Simulation summary

Formula; Symmetry; Case; Functional; Calculated band gap [eV]
In(SH)S; Pmn21; -; HSE06; 1.91
Sr2Co(CO3)F5; P2_1/c; -; HSE06; 4.62
Ta4MoS8; P-3m1; -; HSE06; 0.00
LaPt3B; Imma; -; r²SCAN; 0.00
Ti2MoNi; P4/mmm; -; HSE06; 0.00
LiHg2AlSe4; I-4; -; HSE12+SOC; 2.02
Mn3GeO6; R3; -; HSE06; 2.11
GaAl3N3As; P3m1; biaxially strained by -2.4% in the (0001) plane; PBEsol; 0.00
C5H9O4PS; Pna2_1; -; HSE06; 6.76
Li3Bi3Te2O12; Ia-3d; -; r²SCAN; 3.63
Mo2PtAg; Pmm2; -; HSE06; 0.00
CaZn2Cl6; P-31m; -; HSE06; 5.82